DFT results

tetragonal CaSc2Te4 [I422] was studied in AM05, where its unit cell volume (Z = 2) equals 458.1 Å³ and its volume per atom equals 32.72 Å³. orthorhombic PtAu3B4 [C222] was studied in r2SCAN, where its unit cell volume (Z = 2) equals 229.4 Å³. Within PW91, Ag2InVO5 [P4mm] is found to have a unit cell volume (Z = 1) of 124.2 Å³. Within PET-MAD-S 1.6 (machine-learned potential), tetragonal La2Os4Ga3CuC2 [I4mm] is found to have a unit cell volume (Z = 2) of 382.8 Å³. monoclinic FeNb2S6 [Cm] was studied in vdW-DF-cx, where its unit cell volume (18 atoms) equals 321.0 Å³. Within HSE06+D3, hexagonal Bi2Si3O9 [P63/m] is found to have a unit cell volume of 384.7 Å³ and a number of formula units Z of 2. trigonal ScCu2GaO4 [P-31m] was studied in MACE-MPA-0 (machine-learned potential), where its unit cell volume (Z = 3) equals 295.9 Å³ and its volume per atom equals 12.33 Å³. Within MACE-MPA-0 (machine-learned potential), trigonal ZnSnPAs [P3m1] is found to have a unit cell volume (4 atoms) of 99.79 Å³ and a volume per atom of 24.95 Å³. monoclinic Ga3Se2S [C2/m] was studied in r²SCAN+rVV10, where its unit cell volume equals 577.0 Å³ and its number of atoms in the cell equals 24. orthorhombic AsPO5 [P212121] was studied in r2SCAN, where its unit cell volume (28 atoms) equals 315.3 Å³. Within SOGGA, orthorhombic Pt3PdNi2Si6 [Pmm2] is found to have a unit cell volume (12 atoms) of 158.0 Å³. Within r2SCAN, monoclinic Y3NiTe [C2/m] is found to have a unit cell volume (Z = 4) of 522.6 Å³. Within r2SCAN, trigonal Y2AuGa3 [P3m1] is found to have a unit cell volume of 124.4 Å³, a number of formula units Z of 1 and a volume per atom of 20.74 Å³. rhombohedral TaNb3Co8 [R3m] was studied in CHGNet 0.3.0 (machine-learned potential), where its unit cell volume (hexagonal axes) equals 459.9 Å³ and its number of formula units Z equals 3. Within r2SCAN, tetragonal NaAu3ZrTe4 [P-42m] is found to have a unit cell volume of 275.5 Å³ and a number of formula units Z of 1. LiPdGaCl6 [P-31c] was studied in r2SCAN, where its unit cell volume equals 361.0 Å³ and its number of formula units Z equals 2. Within MACE-MPA-0 (machine-learned potential), monoclinic Fe10Si [C2/m] is found to have a unit cell volume (22 atoms) of 257.0 Å³. monoclinic Sr2Pb5O12 [C2/m] was studied in r²SCAN+rVV10, where its unit cell volume (38 atoms) equals 634.2 Å³. Within WC, wurtzite GaAs [P63mc] is found to have a unit cell volume (Z = 2) of 92.03 Å³. Within PBEsol, orthorhombic PbGe3Si [Imm2] is found to have a unit cell volume of 506.8 Å³, a number of formula units Z of 4 and a volume per atom of 25.34 Å³. Within r²SCAN+rVV10, trigonal WSn2SSe5 [P3m1] is found to have a unit cell volume (Z = 1) of 214.6 Å³. rhombohedral SrNiLiGa [R3m] was studied in HSE06, where its unit cell volume (hexagonal axes) equals 254.5 Å³ and its number of atoms in the cell equals 12. monoclinic Sc4AsP2S [P2/m] was studied in r2SCAN, where its unit cell volume (8 atoms) equals 151.7 Å³. Within r²SCAN+rVV10, orthorhombic CaAu2SnS4 [I222] is found to have a unit cell volume (Z = 2) of 389.4 Å³. stishovite (silicon dioxide) [P42/mnm] was studied in vdW-DF3-opt1, where its unit cell volume (6 atoms) equals 47.39 Å³ and its volume per atom equals 7.899 Å³. rhombohedral ZnAlPS [R3m] was studied in r2SCAN, where its unit cell volume (hexagonal axes) equals 239.8 Å³ and its number of formula units Z equals 3. tetragonal MoRh6Ga [P4/mmm] was studied in OFR2, where its unit cell volume equals 109.9 Å³ and its number of atoms in the cell equals 8. matlockite-type lead fluoroiodide was studied in r²SCAN+rVV10, where its unit cell volume equals 157.8 Å³, its number of formula units Z equals 2 and its volume per atom equals 26.30 Å³. Within r²SCAN+U, Lu2NiO4 [Pnma] is found to have a unit cell volume of 328.7 Å³ and a number of atoms in the cell of 28. Cs3ClI2 [P-3m1] was studied in r2SCAN, where its unit cell volume equals 318.2 Å³, its number of formula units Z equals 1 and its volume per atom equals 53.03 Å³. Within r2SCAN, Sc3P2 [Pnma] is found to have a unit cell volume (20 atoms) of 380.4 Å³. Within r2SCAN, SrHg3 [P63/mmc] is found to have a unit cell volume of 218.2 Å³ and a number of formula units Z of 2.